Calculated properties

Formula	Space group	Theory	Magnetic hardness parameter	Theoretical limit of the magnetic energy product (BH)_max [kJ/m³]	Spin magnetization [T]
Pt5Rh4Fe	Pmmm	r2SCAN + spin-orbit coupling	2.32	67	0.58
Cr3Te2S2	C2/m	r2SCAN + spin-orbit coupling	0.50	119	0.77
GaNi14Ge	P4/mmm	r2SCAN + spin-orbit coupling	0.60	62	0.56
InZnNi14	Amm2	r2SCAN + spin-orbit coupling	1.11	62	0.56
ZnPt8Ni2	C2/m	r2SCAN + spin-orbit coupling	6.63	14	0.27